{"compound": "Cd₂Zn₂SeTe₃", "space_group": "Amm2", "method": "PET-OMat-S+D3(BJ) (machine-learned potential)", "conventional cell volume [Å³]": 477.4, "number of formula units Z": 2, "volume per atom [Å³]": 29.84}
{"compound": "In₅P₄Sb", "space_group": "I4̄m2", "method": "DFT-r2SCAN", "cell volume V [Å³]": 549.5, "number of formula units Z": 2}